DFT results

FeMn3Sc2 (Cmcm, orthorhombic) / r²SCAN+SOC / orbital moments (spins along a, Sc): -0.002 μB / orbital moments (spins along c, Sc): -0.003 μB
MnHg2F8 (C2/m, monoclinic) / r²SCAN+SOC / orbital moments (spins along b, Mn): -0.022 μB
Hf3CoS6 (R-3, rhombohedral) / r²SCAN+SOC / orbital moments (spins along c, Co): 0.091 μB / orbital moments (spins along a, Co): 0.075 μB
Nb2CrB2 (P4/mbm) / r²SCAN+SOC / orbital moments (spins along c, Nb): -0.003 μB / orbital moments (spins along c, Cr): 0.004 μB / orbital moments (spins along a, Nb): -0.002 μB / orbital moments (spins along a, Cr): 0.003 μB